According to r2SCAN, CrPt5 (P-62m) has a mean atoms-in-molecules (AIM) basin volume for Cr of 9.7 Å³ and a mean atoms-in-molecules (AIM) basin volume for Pt of 16.2 Å³.